Within r2SCANh, Cd1 Li4 S4 Zn1 [#111] is found to have a volume of the unit cell of 180.9 Å³ and a number of atoms in the cell of 10. Within PBE, Pb1 Sb1 [#187] is found to have a volume of the conventional unit cell (Z = 1) of 59.10 Å³. Within rVV10, half-Heusler TiNiSn [F-43m] is found to have a cell volume V of 213.6 Å³ and a number of atoms in the cell of 12. Cr1 Ir6 Mo1 [#123] was studied in r²SCAN, where its cell volume V (8 atoms) equals 113.8 Å³. F4 Gd1 Li1 [#88] was studied in optB88-vdW, where its volume of the unit cell equals 301.0 Å³ and its number of atoms in the cell equals 24. Ag1 Cu2 Ni1 [#119] was studied in r²SCAN, where its cell volume (Z = 2) equals 101.1 Å³. O2 Si1 [#9] was studied in MACE-MPA-0 (machine-learned potential), where its cell volume V (Z = 8) equals 380.0 Å³ and its volume per atom equals 15.83 Å³. Mg1 S1 Te3 Zn3 [#160] was studied in PBEsol, where its unit cell volume (hexagonal axes) equals 639.4 Å³ and its number of formula units Z equals 3. Within PBE, Ni3 Sn4 [#12] is found to have a volume of the conventional unit cell (Z = 2) of 256.9 Å³ and a volume per atom of 18.35 Å³. Mg1 Se4 Tl2 [#166] was studied in rVV10, where its unit cell volume (hexagonal axes) equals 618.9 Å³ and its number of atoms in the cell equals 21. Within MS-B86bl, B6 Hf2 Mg1 [#191] is found to have a unit cell volume (Z = 1) of 88.36 Å³. Rh2 Si3 Y3 [#63] was studied in r2SCAN+rVV10, where its unit-cell volume equals 606.7 Å³, its number of atoms in the cell equals 32 and its volume per atom equals 18.96 Å³. Within r²SCAN, As1 Pd6 Sr2 [#225] is found to have a conventional cell volume (36 atoms) of 692.3 Å³. Within r²SCAN, Cu5 P1 [#12] is found to have a volume of the unit cell of 140.0 Å³ and a number of formula units Z of 2. Within r2SCAN+rVV10, TaZn2 [Fd-3m] is found to have a cell volume (24 atoms) of 345.1 Å³ and a volume per atom of 14.38 Å³. Within HSE06, Se1 Si1 Th1 [#139] is found to have a unit-cell volume (12 atoms) of 279.9 Å³.